At the r2SCAN+rVV10 with HSE06 band edges level, a Pm-3m ScPt(111) contact on P-3m1 CaMg₂Sb₂(0001) (remark: this method failed a lab check: a barrier's change between two metals on one substrate) shows an electron barrier of 1.14 eV and a hole barrier of 0.04 eV.
At the r2SCAN meta-GGA level, calcium diazenide (CaN₂) (I4/mmm) shows a largest atomic moment of 0.25 μB, a magnetisation of 0.00 T, a size of the spin polarisation at Fermi level of 0.00 % and a lead of parallel spins over the best other order of -43 meV per magnetic atom.